Crystal; Space group; Functional; Result
Li2Mg5S6; P42/nmc; r²SCAN; "elastic shear modulus 23 GPa; elastic modulus 62 GPa"
La2TiN3; C2/c; r²SCAN; "elastic shear modulus 59 GPa; elastic modulus 154 GPa"
SrNbAsO6; P312; r²SCAN; "elastic shear modulus 47.9 GPa; elastic modulus 125 GPa; ν 0.31; calculated density 4.79 g/cm^3; hydrostatic bulk modulus 98.0 GPa; universal elastic anisotropy (AU) 1.5"
ordered MoFeGe0.25Si0.75; Pm; r²SCAN; "elastic shear modulus 92 GPa; elastic modulus 240 GPa"
Ca5CuZn4; P4/mmm; r²SCAN; "elastic shear modulus 22.0 GPa; elastic modulus 55.2 GPa; ν 0.25; calculated density 3.65 g/cm^3; hydrostatic bulk modulus 37.4 GPa; universal elastic anisotropy (AU) 0.45"
Cs2NaCoH6; P-3m1; r²SCAN; "elastic shear modulus 8.2 GPa; elastic modulus 20.3 GPa; ν 0.24; calculated density 3.27 g/cm^3; hydrostatic bulk modulus 13.0 GPa; universal elastic anisotropy (AU) 2.8"
Zr6N5; C2/m; r²SCAN; "elastic shear modulus 124 GPa; elastic modulus 315 GPa"
Ca3LaAu2; Pmc21; r²SCAN; "elastic shear modulus 12.8 GPa; elastic modulus 34.0 GPa; ν 0.33; calculated density 5.97 g/cm^3; hydrostatic bulk modulus 32.1 GPa; universal elastic anisotropy (AU) 1.3"